Computed values

Within r2SCAN meta-GGA, Sr2MgZn7 (space group P-4m2) is found to have a bulk modulus of 51 GPa.
rhombohedral NiCr2GeO6 (space group R3, #146) was studied in r2SCAN+U, where its vibrational free energy (50 K) equals 77 meV/atom, its vibrational free energy (100 K) equals 77 meV/atom, its vibrational free energy (200 K) equals 72 meV/atom, its vibrational free energy (298 K) equals 60 meV/atom, its vibrational free energy (600 K) equals -9 meV/atom and its vibrational free energy (1000 K) equals -155 meV/atom.
Within r2SCAN meta-GGA, orthorhombic Ba5PtAg2O (space group Cmc2_1, #36) is found to have a formation energy of -0.92 eV per atom.
Within r2SCAN meta-GGA, tetragonal Mg2ZnIn (space group I4/mmm, #139) is found to have a states at the Fermi level of 0.35 per eV per atom.
Within HSE06 hybrid DFT, monoclinic Li3CeTh2Se6 (space group C2/m, #12) is found to have a calculated band gap of 0.00 eV.
Within r2SCAN meta-GGA, ferroelectric RDP (space group Fdd2, #43) is found to have a shear modulus of 13.5 GPa, a Young's modulus of 34.7 GPa, a Poisson ratio of 0.29, a density of 2.85 g/cm³, a hydrostatic bulk modulus of 27.1 GPa and a universal anisotropy index of 3.9. In the lab, RbH2PO4 (I-42d) shows a density of 2.805 g/cm³ (single crystal).
monoclinic Y3FeSi3 (space group C2/m, #12) was studied in r2SCAN meta-GGA, where its elastic constant (C11) equals 175 GPa, its elastic constant (C12) equals 54.8 GPa, its elastic constant (C13) equals 32.1 GPa, its elastic constant (C22) equals 178 GPa, its elastic constant (C23) equals 56.0 GPa and its elastic constant (C33) equals 192 GPa.
Within RPA@r2SCAN, tetragonal nickel monosilicide (NiSi) (space group P4/nmm, #129) is found to have a formation energy of -0.33 eV per atom. Experimentally, NiSi (Pnma) has a formation enthalpy of -89.6 kJ/mol (298 K).